{"formula": "tetragonal RhCu₅Au₄", "sg": "P4/mmm", "xc": "r²SCAN", "absolute local spin moment on Rh including SOC [Bohr magnetons]": 0.52}
{"formula": "monoclinic SbB₃O₆", "sg": "C2", "xc": "r²SCAN", "stiffness coefficient c46 [GPa]": -4.0}
{"formula": "C8H7Cl4N2O2", "sg": "P21/m", "xc": "r2SCAN+rVV10", "visible light transmission (VLT) through a 10 nm film [%]": 93, "spectral width of the hyperbolic regime [eV]": 0.74, "average interband ε₂ between 800 and 2500 nm": 0.00}
{"formula": "tetragonal CoAgZn₆", "sg": "P4/mmm", "xc": "r²SCAN", "Vzz(Co) [×10²¹ V/m²]": -7.01, "Co quadrupolar asymmetry parameter ηQ": 0.00, "unsigned quadrupole coupling constant (QCC) of Co [MHz]": 71.2, "highest nuclear quadrupole resonance frequency of cobalt [MHz]": 15.3, "Vzz(Ag) [×10²¹ V/m²]": 1.01, "Ag quadrupolar asymmetry parameter ηQ": 0.00}